{"formula": "AgPdZr₄", "sg": "Cmmm", "xc": "r²SCAN", "ΔE_hull [meV atom⁻¹]": 12, "atomisation energy per atom [eV atom⁻¹]": 5.24, "total DOS at the Fermi energy [per eV per atom]": 0.40, "Sommerfeld parameter γ from the bare DOS at EF [mJ/(mol K²)]": 5.64, "volumetric mass density [g/cm3]": 7.76}
{"formula": "TlPd₅As", "sg": "P4/mmm", "xc": "r²SCAN", "heat capacity at constant volume (50 K) [J/(mol K)]": 70.0, "heat capacity at constant volume (100 K) [J/(mol K)]": 129.5, "heat capacity at constant volume (200 K) [J/(mol K)]": 161.0, "heat capacity at constant volume (298 K) [J/(mol K)]": 168.0, "heat capacity at constant volume (600 K) [J/(mol K)]": 172.9, "heat capacity at constant volume (1000 K) [J/(mol K)]": 174.3}
{"formula": "BiPd₈Ca₃", "sg": "R3m", "xc": "r²SCAN", "ΔE_hull [meV atom⁻¹]": 31, "atomisation energy per atom [eV atom⁻¹]": 4.02, "total DOS at the Fermi energy [per eV per atom]": 0.63, "Sommerfeld parameter γ from the bare DOS at EF [mJ/(mol K²)]": 17.8, "volumetric mass density [g/cm3]": 8.67, "ΔEf with SOC [eV atom⁻¹]": -0.565}
{"formula": "TiFeBi₂O₆", "sg": "P1", "xc": "r²SCAN+U", "entropy of lattice vibrations at 50 K [J/(mol K)]": 28, "entropy of lattice vibrations at 100 K [J/(mol K)]": 75, "entropy of lattice vibrations at 200 K [J/(mol K)]": 168, "entropy of lattice vibrations at 298 K [J/(mol K)]": 243, "entropy of lattice vibrations at 600 K [J/(mol K)]": 399, "entropy of lattice vibrations at 1000 K [J/(mol K)]": 522}
{"formula": "Ta5Fe", "sg": "P4/mmm", "xc": "PBEsol+DMFT", "Sommerfeld constant [mJ/(mol K²)]": 15.258}
{"formula": "MoNbN", "sg": "P4/nmm", "xc": "r²SCAN", "ΔE_hull [meV atom⁻¹]": 0.0, "atomisation energy per atom [eV atom⁻¹]": 6.51, "total DOS at the Fermi energy [per eV per atom]": 0.27, "Sommerfeld parameter γ from the bare DOS at EF [mJ/(mol K²)]": 1.92, "volumetric mass density [g/cm3]": 9.05}
{"formula": "NiPt₂Mg", "sg": "Cmmm", "case": "strained +4.5% in shear between [010] and [100]", "xc": "PBEsol+DMFT", "Sommerfeld constant [mJ/(mol K²)]": 16.164}
{"formula": "MoZrSb₄", "sg": "Cm", "xc": "r²SCAN", "ΔE_hull [meV atom⁻¹]": 18, "atomisation energy per atom [eV atom⁻¹]": 3.88, "total DOS at the Fermi energy [per eV per atom]": 0.07, "Sommerfeld parameter γ from the bare DOS at EF [mJ/(mol K²)]": 0.96, "volumetric mass density [g/cm3]": 7.97, "ΔEf with SOC [eV atom⁻¹]": -0.299}
{"formula": "Rh₃Ni₂Y", "sg": "P6/mmm", "xc": "r²SCAN", "ΔE_hull [meV atom⁻¹]": 38, "atomisation energy per atom [eV atom⁻¹]": 5.32, "total DOS at the Fermi energy [per eV per atom]": 0.90, "Sommerfeld parameter γ from the bare DOS at EF [mJ/(mol K²)]": 12.72, "volumetric mass density [g/cm3]": 9.31}
{"formula": "MoV₂Se₆", "sg": "P6̄m2", "case": "-1% [112̄0] uniaxial strain", "xc": "PBEsol+DMFT", "Sommerfeld constant [mJ/(mol K²)]": 29.484}
{"formula": "Mo₂MgSi₂", "sg": "P4/mbm", "xc": "PBEsol+DMFT", "Sommerfeld constant [mJ/(mol K²)]": 2.435}
{"formula": "PdLa₄S₇", "sg": "C2/m", "xc": "r²SCAN", "ΔE_hull [meV atom⁻¹]": 88, "atomisation energy per atom [eV atom⁻¹]": 5.46, "total DOS at the Fermi energy [per eV per atom]": 0.13, "Sommerfeld parameter γ from the bare DOS at EF [mJ/(mol K²)]": 3.7, "volumetric mass density [g/cm3]": 4.92}
{"formula": "MnTbGe", "sg": "Pnma", "xc": "r²SCAN", "ΔE_hull [meV atom⁻¹]": 0.0, "total DOS at the Fermi energy [per eV per atom]": 0.51, "Sommerfeld parameter γ from the bare DOS at EF [mJ/(mol K²)]": 3.60, "volumetric mass density [g/cm3]": 7.90, "net moment of the non-4f electrons [μB per formula unit]": 0.00}
{"formula": "VZrTe₄", "sg": "P2/m", "xc": "r²SCAN+rVV10", "ΔE_hull [meV atom⁻¹]": 74, "atomisation energy per atom [eV atom⁻¹]": 4.22, "total DOS at the Fermi energy [per eV per atom]": 0.36, "Sommerfeld parameter γ from the bare DOS at EF [mJ/(mol K²)]": 5.04, "volumetric mass density [g/cm3]": 6.41, "ΔEf with SOC [eV atom⁻¹]": -0.729}
{"formula": "Pd₂IrMg₃Y₃", "sg": "P6̄2m", "xc": "r²SCAN", "ΔE_hull [meV atom⁻¹]": 10, "atomisation energy per atom [eV atom⁻¹]": 4.34, "total DOS at the Fermi energy [per eV per atom]": 0.60, "Sommerfeld parameter γ from the bare DOS at EF [mJ/(mol K²)]": 12.78, "volumetric mass density [g/cm3]": 6.44, "ΔEf with SOC [eV atom⁻¹]": -0.683}
{"formula": "Al₇Zn₃Ag₂", "sg": "P2/m", "xc": "r²SCAN", "ΔE_hull [meV atom⁻¹]": 110, "atomisation energy per atom [eV atom⁻¹]": 2.85, "total DOS at the Fermi energy [per eV per atom]": 0.31, "Sommerfeld parameter γ from the bare DOS at EF [mJ/(mol K²)]": 8.9, "volumetric mass density [g/cm3]": 4.99}
{"formula": "Al₂TaTi₃C₂", "sg": "P3m1", "xc": "r²SCAN", "ΔE_hull [meV atom⁻¹]": 2, "atomisation energy per atom [eV atom⁻¹]": 6.32, "total DOS at the Fermi energy [per eV per atom]": 0.34, "Sommerfeld parameter γ from the bare DOS at EF [mJ/(mol K²)]": 6.32, "volumetric mass density [g/cm3]": 6.00, "ΔEf with SOC [eV atom⁻¹]": -0.764}
{"formula": "GaCuHf", "sg": "P6̄m2", "xc": "r²SCAN", "ΔE_hull [meV atom⁻¹]": 18, "atomisation energy per atom [eV atom⁻¹]": 4.81, "total DOS at the Fermi energy [per eV per atom]": 0.20, "Sommerfeld parameter γ from the bare DOS at EF [mJ/(mol K²)]": 1.44, "volumetric mass density [g/cm3]": 10.75, "ΔEf with SOC [eV atom⁻¹]": -0.448}
{"formula": "Mn₂ZnO₆", "sg": "P3̄1m", "xc": "r²SCAN+U", "entropy of lattice vibrations at 50 K [J/(mol K)]": 8.1, "entropy of lattice vibrations at 100 K [J/(mol K)]": 35.1, "entropy of lattice vibrations at 200 K [J/(mol K)]": 100.8, "entropy of lattice vibrations at 298 K [J/(mol K)]": 161.1, "entropy of lattice vibrations at 600 K [J/(mol K)]": 296.1, "entropy of lattice vibrations at 1000 K [J/(mol K)]": 405.0}
{"formula": "Zr3Fe2Ir", "sg": "P4/mmm", "case": "(110) surface, 4.5 Å film", "xc": "PBEsol+DMFT", "Sommerfeld constant [mJ/(mol K²)]": 46.302}
{"formula": "MgB2C2", "sg": "Pnnm", "xc": "r²SCAN", "heat capacity at constant volume (50 K) [J/(mol K)]": 2.5, "heat capacity at constant volume (100 K) [J/(mol K)]": 14.0, "heat capacity at constant volume (200 K) [J/(mol K)]": 40.0, "heat capacity at constant volume (298 K) [J/(mol K)]": 62.0, "heat capacity at constant volume (600 K) [J/(mol K)]": 99.0, "heat capacity at constant volume (1000 K) [J/(mol K)]": 114.0}
{"formula": "Ti₂ZrTe", "sg": "Cmcm", "xc": "r²SCAN", "ΔE_hull [meV atom⁻¹]": 4, "atomisation energy per atom [eV atom⁻¹]": 4.85, "total DOS at the Fermi energy [per eV per atom]": 0.59, "Sommerfeld parameter γ from the bare DOS at EF [mJ/(mol K²)]": 5.56, "volumetric mass density [g/cm3]": 6.57, "ΔEf with SOC [eV atom⁻¹]": -0.512}
{"formula": "AlCuNi", "sg": "Imma", "xc": "PBEsol+DMFT", "Sommerfeld constant [mJ/(mol K²)]": 4.818}
{"formula": "Ba₃As", "sg": "R3̄m", "xc": "r²SCAN+rVV10", "ΔE_hull [meV atom⁻¹]": 70, "atomisation energy per atom [eV atom⁻¹]": 3.22, "total DOS at the Fermi energy [per eV per atom]": 0.19, "Sommerfeld parameter γ from the bare DOS at EF [mJ/(mol K²)]": 1.76, "volumetric mass density [g/cm3]": 3.61}